Formula; Symmetry; Theory; Result
Sr₃Fe₂VO₈; P1, #1; PBE+U; "conventional cell volume (28 atoms) 373.0 Å³; volume per atom 13.32 Å³"
BaPdCuAl; R3m, #160; r2SCAN meta-GGA; conventional cell volume (hexagonal axes, 12 atoms) 283.7 Å³